Computed values

At the r2SCAN level, ScZnGa2 [P4/mmm] shows a cell volume V (4 atoms) of 65.96 Å³ and a volume per atom of 16.49 Å³.

According to PBE, hexagonal ReCo3B2 [P6/mmm] has a cell volume V (6 atoms) of 57.24 Å³.

According to AM05, orthorhombic BaCa3SbTe2Cl [Immm] has a cell volume V (16 atoms) of 539.4 Å³.

According to MACE-MPA-0 (machine-learned potential), Sr3CaSiGeO8 [C2] has a cell volume V of 438.4 Å³, a number of atoms in the cell of 28 and a volume per atom of 15.66 Å³.

At the r2SCAN+rVV10 level, monoclinic Tl2Ac2ZrSe6 [C2/m] shows a cell volume V of 729.7 Å³, a number of atoms in the cell of 22 and a volume per atom of 33.17 Å³.

At the LDA level, trigonal Pb3SiC2 [P3m1] shows a cell volume V (Z = 1) of 118.8 Å³.

At the r2SCANh level, orthorhombic Zn4Te3S [Pmn21] shows a cell volume V of 417.1 Å³ and a number of atoms in the cell of 16.

At the r2SCAN level, half-Heusler MgCuSb shows a cell volume V (12 atoms) of 236.8 Å³.

According to r2SCAN, Ti17Ir18Sn [P4/mmm] has a cell volume V (36 atoms) of 539.3 Å³.

At the LDA level, orthorhombic In2Al2AsSb3 [Pmm2] shows a cell volume V of 234.5 Å³ and a number of atoms in the cell of 8.

At the r2SCAN level, V5IrSi2 [Pmmm] shows a cell volume V (Z = 2) of 204.8 Å³.

At the PET-OMAD-S (machine-learned potential) level, tetragonal NbW2 [I4/mmm] shows a cell volume V (Z = 2) of 97.69 Å³ and a volume per atom of 16.28 Å³.

At the PET-OMat-S (machine-learned potential) level, YInN2 [Cm] shows a cell volume V (24 atoms) of 333.4 Å³.

At the r2SCAN level, Nb2GaC MAX phase [P63/mmc] shows a cell volume V of 115.6 Å³, a number of atoms in the cell of 8 and a volume per atom of 14.45 Å³.

At the rVV10 level, rhombohedral thallium arsenic selenide [R3m] shows a cell volume V (hexagonal axes, 21 atoms) of 635.7 Å³ and a volume per atom of 30.27 Å³.

According to RPBE, rock-salt EuS [Fm-3m] has a cell volume V (8 atoms) of 210.5 Å³.